Calculated properties

Compound & Space group & System & Theory & Result \\
\hline
SnAu$_4$ & R$\bar{3}$m, no. 166 & - & G0W0@r2SCAN & lifetime of electrons at 2 eV by G0W0 14.3 fs; inelastic mean free path of electrons at 2 eV by G0W0 19.6 nm; inelastic mean free path of electrons at 5 eV by G0W0 4.3 nm; lifetime of holes at 2 eV by G0W0 17.3 fs; inelastic mean free path of holes at 2 eV by G0W0 7.9 nm \\
SrY4Se5 & R-3m & - & G0W0@r2SCAN & lifetime of electrons at 2 eV by G0W0 3.9 fs; inelastic mean free path of electrons at 2 eV by G0W0 1.7 nm; inelastic mean free path of electrons at 5 eV by G0W0 0.57 nm; lifetime of holes at 2 eV by G0W0 2.6 fs; inelastic mean free path of holes at 2 eV by G0W0 1.0 nm \\
Sr$_2$CsAs & R$\bar{3}$m, no. 166 & start: r²SCAN & G0W0@r2SCAN & lifetime of electrons at 2 eV by G0W0 1.5 fs; inelastic mean free path of electrons at 2 eV by G0W0 0.5 nm; lifetime of holes at 2 eV by G0W0 4.4 fs; inelastic mean free path of holes at 2 eV by G0W0 0.8 nm; inelastic mean free path of electrons at 5 eV by G0W0 0.3 nm \\
TiV5N3 & Cm & start: r²SCAN & G0W0@r2SCAN & lifetime of electrons at 2 eV by G0W0 4.3 fs; inelastic mean free path of electrons at 2 eV by G0W0 0.6 nm; lifetime of holes at 2 eV by G0W0 5.2 fs; inelastic mean free path of holes at 2 eV by G0W0 1.0 nm; inelastic mean free path of electrons at 5 eV by G0W0 0.2 nm \\